Computed values

r2SCAN meta-GGA predicts that NiO (R-3m) has a unit cell volume (hexagonal axes, 6 atoms) of 54.10 Å³ and a volume per atom of 9.016 Å³. PET-OMat-S (machine-learned potential) predicts that cubic TiCuPtAl (F4̄3m, No. 216) has a volume of the conventional unit cell (16 atoms) of 232.8 Å³ and a volume per atom of 14.55 Å³. r2SCAN meta-GGA gives trigonal Ag₂ZrCl₆ (P3̄1m, No. 162) a unit-cell volume of 219.8 Å³ and a number of atoms in the cell of 9. PET-OMAD-S+D3(BJ) (machine-learned potential) predicts that hexagonal MoSSe (P6̄m2, No. 187) has a cell volume of 104.5 Å³ and a number of atoms in the cell of 6. r2SCAN+rVV10 predicts that BaHfAs2 (R-3m) has a unit-cell volume (hexagonal axes) of 315.1 Å³ and a number of atoms in the cell of 12. PET-MAD-S 1.6 (machine-learned potential) predicts that orthorhombic VIrSi₂ (Pmc2₁, No. 26) has a volume of the unit cell (Z = 2) of 106.0 Å³ and a volume per atom of 13.25 Å³. DFT (PBEsol) gives RuRh2Pt (I4/mmm) a unit-cell volume (Z = 2) of 110.5 Å³. PET-MAD-S 1.6 (machine-learned potential) predicts that orthorhombic MgY₃Pd₂CuAl₂ (Amm2, No. 38) has a unit cell volume of 366.4 Å³, a number of formula units Z of 2 and a volume per atom of 20.35 Å³.